First-principles data

| compound | space group | theory | permittivity at 633 nm (ε1) | permittivity at 633 nm (ε2) |
|---|---|---|---|---|
| Li2ScSbO | P4/mmm | r2SCAN meta-GGA | 8.9 | 7.5 |